Computed values

[r2SCAN meta-GGA] cubic Ga₅CuO₈ [#216], temperature: 600 K: cubic forces at classical thermal displacements percent of harmonic = 23, four phonon percent of heat carrying phonons scattering = 20, tunnelling percent of conductivity = 30
[r2SCAN meta-GGA] zinc-blende ZnS [#216], temperature: 300 K: cubic forces at classical thermal displacements percent of harmonic = 21, four phonon percent of heat carrying phonons scattering = 18, tunnelling percent of conductivity = 1